DFT results

Calculations on YMn2PN [Cmcm] with DFT (r2SCAN) yield a maximum spin moment within an atomic sphere of 2.74 μB and a ΔE (lowest non-altermagnetic order minus lowest altermagnetic order) of -97 meV per magnetic atom.